Calculated properties

Mn4HgSTe4 [R3m, no. 160] / MACE-MPA-0 (machine-learned potential) (remark: not the ground state) / volume of the conventional unit cell (hexagonal axes) 950.3 Å³ / number of formula units Z 3
magnesium dititanate (MgTi2O5) [Cmc21, no. 36] / MACE-MPA-0 (machine-learned potential) / unit cell volume (Z = 4) 375.0 Å³
Co3IrGeSi3 [R3, no. 146] / r²SCAN / unit cell volume (hexagonal axes, Z = 3) 279.1 Å³
CsNaZnO2 [C2/c, no. 15] / MACE-MPA-0 (machine-learned potential) / unit-cell volume (20 atoms) 350.7 Å³